First-principles data

## sanmartinite (zinc tungstate)
r²SCAN+rVV10 results
total magnetic moment: 0.00 μB per formula unit

## Ba2Ni5Si4 (C2/m)
r²SCAN results
total magnetic moment: 0.00 μB per formula unit

## Tl3V2CrO6 (C2/m)
r²SCAN results
remark: another spin order may be lower
total magnetic moment: 6.66 μB per formula unit

## TiSi2As2SeS (Pnma)
r²SCAN results
total magnetic moment: 0.00 μB per formula unit

## Ba2CuZn intermetallic (P63/mmc)
vdW-DF-cx results
total magnetic moment: 0.00 μB per formula unit

## zirconium manganese silicide Zr2Mn3Si (P63/mmc)
r²SCAN results
remark: the magnetic order is undecided
total magnetic moment: 0.00 μB per formula unit

## Cu2TeS (P-4m2)
r²SCAN+rVV10 results
total magnetic moment: 0.00 μB per formula unit

## sodium rhodium germanide NaRhGe (Pnma)
r²SCAN results
total magnetic moment: 0.00 μB per formula unit